First-principles data

With r2SCAN+U+rVV10, we obtain for Cs4FeO3 (P-1) (300 K) a frequency below which heat is carried in 100 nm grains (50%) of 28 cm-1 and a frequency below which heat is carried in 100 nm grains (90%) of 99 cm-1.
With r2SCAN meta-GGA, we obtain for the (001) surface plane of tetragonal Mo2N a work function of 3.67 eV. Experiment gives Mo2N (phase not stated) a work function of 5.33 eV.
With r2SCAN+rVV10, we obtain for XeNO3F (P21/c) a gap slope with pressure of 24.1 meV/GPa, a theoretical gap slope with log volume of -0.39 eV, a theoretical least direct gap slope with log volume of -0.29 eV and a hydrostatic bulk modulus of 16.0 GPa.
Calculations on Ti3Ni2In3 (P-62m) with r2SCAN meta-GGA yield a colour CIELAB (L*) of 78, a colour CIELAB (a*) of -1, a colour CIELAB (b*) of 5 and a colour CIELAB (C*) of 5.
Calculations on YCo3B2 (P6/mmm) with r2SCAN meta-GGA yield a density of 7.42 g/cm³, an energy above competing phases of 34 meV/atom, a cohesive energy of 5.52 eV/atom and a states at Fermi level of 0.32 per eV per atom.
With r2SCAN meta-GGA, we obtain for HfTi2Ru3 (P4/mmm) a mean Bader charge (Hf) of 1.54 e, a mean Bader charge (Ti) of 1.46 e and a mean Bader charge (Ru) of -1.48 e.
With r2SCAN+rVV10, we obtain for BiBr3 (C2/m) a mean electron mass of 0.73 electron masses.
With the study of a defect (r2SCAN+rVV10, against HSE06's band edges, with one trapped carrier's self-interaction removed), we obtain for Sb substituting for Te in Te2SeO7 (Pmn21) a defect's formation energy in mid-gap, under the growth that favours it of 0.72 eV.